Computed values

Mg2Pd3 (C2/m) by r2SCAN -> resistivity × MFP, worst axis 18.7 ×10⁻¹⁶ Ω m²